In the lab, unstrained InN (wurtzite, P63mc) shows a hole mobility of 30 cm²/(V s) (300 K). At the PBEsol on HSE06 bands+SOC level, cubic indium(III) nitride (+0.8% biaxial strain in the (001) plane) (remark: doubtful) shows a hole mobility perpendicular to the strained plane at room temperature of 160.3 cm2/V·s.
According to SevenNet-l3i5 (machine-learned potential), Cs2ZrBr5I (space group No. 107) has a second-order elastic constant C44 of 4.81 GPa, a ν_H of 0.304, a polycrystalline P-wave velocity of 1.883 km/s, a v_t (polycrystal) of 1.000 km/s and a θ_D from the mean sound velocity of 96.55 K.
According to r2SCAN, Sc4IrAg3 (space group No. 166) has a G of 36.0 GPa, an elastic modulus (E) of 96.9 GPa, a Poisson's ratio of 0.35, a calculated density of 7.61 g cm⁻³, a bulk modulus (K) of 105 GPa and a Ranganathan–Ostoja-Starzewski anisotropy index of 0.16.
According to revPBE+D3, cubic perovskite strontium germanate has an enthalpy of formation of -2.24 eV/atom.
At the r2SCAN level, BaAu2Sn4 (space group No. 136) shows a first-neighbor distance r(Au–Sn) of 2.84 Å and a first-neighbor distance r(Ba–Au) of 3.57 Å.
At the r2SCAN+U level, Cu2SiF6 (space group No. 205) shows a calculated electronic band gap of 2.36 eV.
According to r2SCAN+rVV10, InGa2N3 (space group No. 36) has an enthalpy of formation of -0.49 eV/atom.
According to r2SCAN, LiSbTeO6 (space group P-31c) has an electron effective mass m* of 0.45 m_0.
When CaB2O(OH)6·2H2O (P-1) is measured, the density is 2 g/cm³ (pentahydroborite). According to r2SCAN+rVV10, pentahydroborite (CaB2O(OH)6·2H2O) has a formation energy relative to the convex hull of 0.0 meV per atom, an energy of cohesion of 4.59 eV/atom and a calculated density of 2.11 g cm⁻³.
According to r2SCAN, TbCuSi (space group No. 194) has an ε_2 at 0.5 eV excluding the intraband (Drude) term of 7.2, an ε_2 at 0.75 eV excluding the intraband (Drude) term of 9.9, an ε_2 at 1 eV excluding the intraband (Drude) term of 68, an ε_2 at 1.25 eV excluding the intraband (Drude) term of 36, an ε_2 at 1.5 eV excluding the intraband (Drude) term of 25 and an ε_2 at 2 eV excluding the intraband (Drude) term of 12.
According to BEEF-vdW, TaPSe (space group Immm) has a DOS near E_F (about ±0.2 eV) of 0.368 states/eV per atom.
According to MACE-MPA-0 (machine-learned potential), Ag2ZnSiS2TeSe (space group No. 8) has a v_t (polycrystal) of 1.723 km/s and a θ_D from the mean sound velocity of 198.9 K.
At the LDA level, Mg2ZrS4 (space group No. 12) shows a hole effective mass (harmonic mean over directions) of 0.501 m_0.
According to rev-vdW-DF2, Pt2Nb2MoWS12 (space group No. 5) has a calculated density of 6.117 g cm⁻³, an average nearest-neighbor distance of 2.383 Å, a cell parameter a of 12.59 Å, a b of 10.12 Å, a c lattice constant of 5.911 Å and a lattice angle β of the conventional cell of 116.5 degrees.
According to r2SCAN+U, La2NiCoO6 (space group No. 14) has an enthalpy of formation of -2.53 eV/atom.
According to r2SCAN+rVV10, AuF (gold(I) fluoride) (space group No. 62) (at 300 K) has a lattice thermal conductivity of 9.7 W m-1 K-1, a κ_L (isotopically pure) of 9.7 W m-1 K-1, a κ_lat (grain size 100 nm) of 7.4 W m-1 K-1, a lattice thermal diffusivity of 3.8 mm²/s, a constant-volume heat capacity of 2.56 MJ/(m³ K) and a heat-capacity-weighted anharmonic linewidth (% of frequency) of 1.7.
At the r2SCAN level, NiPd12Cu3 (space group No. 123) shows an enthalpy of formation of -0.04 eV/atom.
According to r2SCAN+U and HSE06, AgNiScF6 (space group P-31c) has a static k value of 6.5.
According to r2SCAN+rVV10 with HSE06 band edges, AlN (10-10) with a K2PtS2 (011) overlayer has a valence band lineup (K2PtS2 measured from AlN) of 1.06 eV and a conduction band lineup (K2PtS2 measured from AlN) of -2.17 eV.
According to PET-OMAD-S (machine-learned potential), the (100) surface of Sc2Te3 (space group Fddd) (6.1 Å film) has an E_surf of 0.69 J/m².
At the HSE06 level, BaAuGe (space group P63/mmc) (remark: doubtful: it includes the strain energy of another functional's geometry) shows an enthalpy of formation of -0.64 eV/atom.
According to HSE06, the (101) surface of KMnCl3 (space group P4/mbm) (8.1 Å film) (remark: not the ground state) has a maximum atom-resolved spin moment of 4.539 μB.
According to r2SCAN, ScZr3Pt2 (space group Pmc21) has a number of 3d electrons per scandium atom in filled states of 1.7, a band center ε_3d − E_F of occupied Sc states of -1.83 eV, a number of 4d electrons per zirconium atom in filled states of 3.1, a band center ε_4d − E_F of occupied Zr states of -2.24 eV, a number of 5d electrons per platinum atom in filled states of 8.8 and a band center ε_5d − E_F of occupied Pt states of -4.21 eV.
At the HSE06+SOC level, positive charge carriers (holes) in Li5AlS4 (space group No. 11) shows a highest power factor normalised by the relaxation time at room temperature of 7.3 ×10¹⁰ W/(m K² s), a highest power factor normalised by the relaxation time at 600 K of 17 ×10¹⁰ W/(m K² s) and a highest power factor normalised by the relaxation time at 900 K of 28 ×10¹⁰ W/(m K² s).
According to r2SCAN+SOC, positive charge carriers (holes) in GeO (germanium(II) oxide) (space group No. 31) has a highest power factor normalised by the relaxation time at room temperature of 7.2 ×10¹⁰ W/(m K² s), a highest power factor normalised by the relaxation time at 600 K of 21 ×10¹⁰ W/(m K² s) and a highest power factor normalised by the relaxation time at 900 K of 38 ×10¹⁰ W/(m K² s).
According to r2SCAN+rVV10, the Mg2RhGa(2 1 1) surface (space group No. 225) has an E_surf of 1.10 J/m².
At the MACE-MPA-0 (machine-learned potential) level, VMoF6 (space group R-3) shows a bulk modulus B_0 of 44 GPa.
At the r2SCAN level, La5Mg (space group P-62m) (remark: metallic, and in good metals electrons carry most of the heat) shows a B/G of 2.05, a v_l of 2.73 km/s, a transverse sound velocity of 1.48 km/s, a v_m of 1.65 km/s, a characteristic Debye temperature Θ of 151 K and an amorphous limit of the lattice thermal conductivity of 0.30 W m-1 K-1.
According to revPBE+D3, RbTiO(PO4) (rubidium titanyl phosphate) (space group No. 33) has a second-order elastic constant C33 of 153 GPa, a second-order elastic constant C44 of 50.6 GPa and a second-order elastic constant C66 of 43.8 GPa.
According to r2SCAN0, Sr24Hf5WO36 (space group No. 147) has a calculated density of 6.14 g cm⁻³ and an energy above the convex hull of competing phases of 80 meV per atom.
At the r2SCAN level, Mn2CoSi (space group No. 47) shows an average imaginary part of the interband relative permittivity (800–2500 nm) of 21.
According to PBEsol, SrAgZn2Sn (space group No. 44) has a lowest zone-center optical phonon frequency (negative if imaginary) of 65.30 cm-1, an electron-phonon coupling constant λ of 0.549 and an electronic mean free path at room temperature of 6.310 nm.